DFT results

Bi₂NdO₄Br (P4/mmm), O antisite on the Br site (OBr), growth conditions giving the lowest defect formation energy by r2SCAN with HSE06 band edges → E_f(q = -1, E_F = E_VBM) 2.76 eV
Ca₄GeN₄ (P2₁/c), Ge antisite on the N site (GeN), crystallographic site 4e at (0.4, 0.52, 0.61), synthesis conditions most favoring the defect by r2SCAN with HSE06 band edges (remark: further charges may be stable) → E_f(q = 0, E_F = E_VBM) 2.53 eV, E_f(q = -1, E_F = E_VBM) 4.36 eV
HgCu₂SiSe₄ (Pmn2₁), Si monovacancy (VSi), growth conditions giving the lowest defect formation energy by r2SCAN with HSE06 band edges (remark: further charges may be stable) → E_f(q = +2, E_F = E_VBM) 1.89 eV, E_f(q = +1, E_F = E_VBM) 2.41 eV, E_f(q = 0, E_F = E_VBM) 2.29 eV, E_f(q = -1, E_F = E_VBM) 3.17 eV, E_f(q = -3, E_F = E_VBM) 4.61 eV, E_f(q = -4, E_F = E_VBM) 6.19 eV
ScVO₈Se₂ (P2₁/c), O monovacancy (v(O)), crystallographic site 4e at (0.5, 0.57, 0.97), synthesis conditions most favoring the defect by r2SCAN with HSE06 band edges → E_f(q = +2, E_F = E_VBM) -1.31 eV, E_f(q = +1, E_F = E_VBM) 0.21 eV, E_f(q = 0, E_F = E_VBM) 2.54 eV, E_f(q = -1, E_F = E_VBM) 5.20 eV, E_f(q = -2, E_F = E_VBM) 8.75 eV
benitoite-type SnBaSi₃O₉, Ba-site Tm (TmBa), growth conditions giving the lowest defect formation energy by r2SCAN with HSE06 band edges → E_f(q = +1, E_F = E_VBM) -1.15 eV, E_f(q = -1, E_F = E_VBM) 7.56 eV
ordered Cd₀.₅Zn₀.₅Te (Cm), Zn-site Mn (MnZn), 2a site, fractional coordinates 0.49, 0, 0.49, growth limit where the defect forms most readily by r2SCAN+rVV10 with HSE06 band edges → E_f(q = -1, E_F = E_VBM) 2.36 eV
BiLaO₄ (C2/c), La-site Zr (ZrLa), at the chemical potentials of the host's decomposition phases by r2SCAN with HSE06 band edges → E_f(q = +1, E_F = E_VBM) -0.59 eV
Sr₂BaO₃ (P-3m1), native O interstitial (Oᵢ), growth conditions giving the lowest defect formation energy by r2SCAN with HSE06 band edges (remark: further charges may be stable) → E_f(q = 0, E_F = E_VBM) 1.24 eV, E_f(q = -1, E_F = E_VBM) 4.33 eV, E_f(q = -2, E_F = E_VBM) 6.57 eV